Simulation summary

monoclinic ZnRuSr₂O₆ [C2/m, no. 12] | SOGGA | electronic DOS in a window of about ±0.2 eV centered on the Fermi energy: 0.424 states/eV per atom | degree of spin polarisation around E_F: 93.04 % | maximum site-projected spin moment: 1.247 Bohr magnetons
(11-20) hexagonal AlTi₄SiN₂ surface [P-6m2, no. 187], 5.9 Å film | DFT-PBEsol | electronic DOS in a window of about ±0.2 eV centered on the Fermi energy: 0.624 states/eV per atom
Lu3In5 [Cmmm], on the lattice of Sc3In5 | DFT (LDA) | electronic DOS in a window of about ±0.2 eV centered on the Fermi energy: 0.481 states/eV per atom
cubic CuRuHfSc [F-43m, no. 216] | SOGGA | electronic DOS in a window of about ±0.2 eV centered on the Fermi energy: 0.599 states/eV per atom | average band velocity magnitude at E_F: 4.463 10⁵ m/s
tetragonal MoNb₇ [I4/mmm, no. 139] | hybrid DFT (HSE06) | electronic DOS in a window of about ±0.2 eV centered on the Fermi energy: 1.062 states/eV per atom
orthorhombic NiPdFe [Cmcm, no. 63] | DFT (r2SCAN) | electronic DOS in a window of about ±0.2 eV centered on the Fermi energy: 0.619 states/eV per atom | degree of spin polarisation around E_F: -54.05 % | maximum site-projected spin moment: 3.086 Bohr magnetons
orthorhombic Mn₂LuB₆ [Immm, no. 71] | TM | electronic DOS in a window of about ±0.2 eV centered on the Fermi energy: 0.406 states/eV per atom | degree of spin polarisation around E_F: -17.81 % | maximum site-projected spin moment: 1.065 Bohr magnetons
ZrSi4C2Ge3 [Imm2] | HISS | electronic DOS in a window of about ±0.2 eV centered on the Fermi energy: 0.151 states/eV per atom